Calculated properties

We ran r2SCAN shifted to the HSE06 gap on shandite Co3InSnS2 and found that its static refractive index n(0) is 5.17, its ε∞ is 26.7, its refractive index at 589 nm is 3.29, its zero-frequency electronic birefringence Δn(0) is 1.493, its Δn at 589 nm is 0.212 and its direct optical absorption onset E_onset at 1 μm⁻¹ is 0.84 eV.